Calculated properties

| Compound | Symmetry | Theory | Remark | Result |
|---|---|---|---|---|
| Na$_{2}$CaUF$_{8}$ | I-4m2 | r²SCAN+U | - | cell volume 326.4 Å³; number of atoms in the cell 24 |
| SmMoO$_{4}$ | I4$_{1}$/amd | MACE-MPA-0 (machine-learned potential) | - | cell volume 377.0 Å³; number of atoms in the cell 24 |
| Ru$_{3}$Pt | Pm-3m | PBEsol | - | cell volume 54.84 Å³; number of formula units Z 1 |
| CaCSe3 | R-3c | MACE-MPA-0 (machine-learned potential) | doubtful: it relaxed to a cell whose proportions differ from the given one's by over 8% | cell volume (hexagonal axes) 809.3 Å³; number of atoms in the cell 30 |
| zinc(II) oxide | P4/nmm | LDA | doubtful: it relaxed to a cell whose proportions differ from the given one's by over 8% | cell volume 41.49 Å³; number of formula units Z 2 |
| Co2F6·3H2O | Cm | r²SCAN+rVV10 | - | cell volume (Z = 2) 299.2 Å³ |
| lithium niobate-type zinc metagermanate | - | r2SCAN | - | cell volume (hexagonal axes) 284.4 Å³; number of atoms in the cell 30 |
| Ca$_{2}$Ag$_{3}$ | P-3m1 | r2SCAN | - | cell volume 130.8 Å³; number of formula units Z 1 |
| LaCu$_{3}$Al$_{4}$O$_{12}$ | Im-3 | r2SCAN | - | cell volume 370.0 Å³; number of formula units Z 2 |
| potassium nitrite | Imm2 | PBEsol | - | cell volume (8 atoms) 147.4 Å³ |
| Zn$_{3}$CdAl$_{2}$P$_{2}$N$_{8}$ | P1 | r2SCAN | - | cell volume 172.9 Å³; number of atoms in the cell 16 |
| stannite copper cadmium tin selenide | - | LDA | - | cell volume (16 atoms) 371.4 Å³; volume per atom 23.21 Å³ |
| CsBaCl$_{3}$ | I4/mcm | r²SCAN+rVV10 | - | cell volume (Z = 4) 781.0 Å³; volume per atom 39.05 Å³ |
| lanthanum scandium oxide | R3c | HSE06 | - | cell volume (hexagonal axes) 399.9 Å³; number of formula units Z 6 |
| Ag$_{3}$CuAl$_{6}$ | P3m1 | PBEsol | - | cell volume (Z = 1) 167.8 Å³ |
| NbVF$_{6}$ | I4/mmm | CHGNet 0.3.0 (machine-learned potential) | - | cell volume 273.7 Å³; number of atoms in the cell 16; volume per atom 17.11 Å³ |
| La$_{2}$NiO$_{4}$ | Immm | r²SCAN+U | - | cell volume (14 atoms) 203.0 Å³ |
| TiPdSi2 | P21/m | PBEsol | - | cell volume (8 atoms) 117.5 Å³ |
| PdCrTiO$_{6}$ | P4$_{2}$nm | r²SCAN+U | - | cell volume 183.2 Å³; number of formula units Z 2 |
| Ca$_{2}$Pb$_{3}$Bi$_{2}$O$_{2}$ | P-4m2 | HSE06 | - | cell volume (9 atoms) 235.9 Å³ |
| GaSb | Cmc21 | optPBE-vdW | - | cell volume (8 atoms) 242.9 Å³ |
| Mo$_{2}$S$_{3}$Se | C2/m | PET-OMAD-S+D3(BJ) (machine-learned potential) | - | cell volume 405.2 Å³; number of formula units Z 4 |
| YSc$_{4}$N$_{5}$ | I4/m | PBEsol | - | cell volume (Z = 2) 236.8 Å³; volume per atom 11.84 Å³ |
| Li(H2SeO3)(HSeO3) | Pc | HSE06+D3 | - | cell volume 250.6 Å³; number of atoms in the cell 24 |
| Ca$_{2}$GeSi | Amm2 | r2SCAN | - | cell volume (8 atoms) 192.7 Å³ |
| BaNi$_{2}$Fe$_{2}$N$_{4}$ | C2/c | r2SCAN | - | cell volume (72 atoms) 1022 Å³ |
| FeNi2 | Cmcm | r2SCAN | - | cell volume (Z = 4) 131.9 Å³; volume per atom 10.99 Å³ |
| SrPbTi$_{2}$O$_{6}$ | I4mm | r2SCAN | - | cell volume 245.6 Å³; number of formula units Z 2 |
| Na$_{2}$Zn$_{3}$Cl$_{8}$ | R-3m | r2SCAN | - | cell volume (hexagonal axes) 879.5 Å³; number of atoms in the cell 39 |
| zinc carbodiimide | Cmc2$_{1}$ | r2SCAN | - | cell volume 209.3 Å³; number of formula units Z 4 |
| MgPt$_{2}$Si$_{2}$ | C2/m | MACE-MPA-0 (machine-learned potential) | - | cell volume 167.1 Å³; number of formula units Z 2; volume per atom 16.71 Å³ |
| Hg$_{3}$ZnTe$_{4}$ | Pm | GAM | - | cell volume 299.7 Å³; number of formula units Z 1 |